Calculations on CsBaAs [P4/nmm] with DFT (PBEsol) yield a unit cell volume (6 atoms) of 265.4 Å³ and a volume per atom of 44.24 Å³.